Simulation summary

HSE06 hybrid DFT predicts that FePS (Pmn2₁) has a calculated E_gap of 0.00 eV. Experimentally, FePS (arsenopyrite type, P21/c) has a band gap of 0.25 eV (ceramic, thermal gap, from resistivity above 500 K, resistivity vs temperature).